formula & symmetry & system & method & result & expt. \\
\hline
Co2VAl & Fm-3m & - & r2SCAN+rVV10 & crystal density 7.00 g/cm³; energy above the lowest-energy combination of other phases -81 meV atom⁻¹; cohesive energy per atom 5.10 eV/atom; electronic density of states at the Fermi level N(E$_{F}$) 0.28 per eV per atom & - \\
MoNiSi & F-43m, cubic & - & LDA & density of states within about 0.4 eV of the Fermi energy 1.456 states/eV per atom; maximum atom-resolved spin moment 0.000 μB & - \\
K$_{2}$CuMnF$_{6}$ & Fmmm, orthorhombic & - & r2SCAN+U & mean atomic volume 13.9 Å³/atom & - \\
Ra2P2PoS5 & P1 & - & r2SCAN+D4 & crystal density 5.03 g/cm³ & - \\
TlBa$_{2}$NbO$_{6}$ & Fm-3m, cubic & - & HSE06 & mean atomic volume 14.8 Å³/atom & - \\
Cs4Ra2SnAs4 & Cc & - & r2SCAN+rVV10 & crystal density 5.28 g/cm³; energy above the lowest-energy combination of other phases -15 meV atom⁻¹; cohesive energy per atom 2.83 eV/atom & - \\
cubic boron nitride & - & +2% equibiaxial strain in (111) & PET-OMat-S (machine-learned potential) & strain energy per atom 14.08 meV atom⁻¹; mean in-plane normal stress in the tension-positive convention 18.31 GPa & - \\
SbSI (antimony sulfoiodide) & R-3m, rhombohedral & - & rev-vdW-DF2 & crystal density 5.03 g/cm³; energy above the lowest-energy combination of other phases 65 meV atom⁻¹ & SbSI (phase not stated): density = 5250 kg/m³ (273 K) \\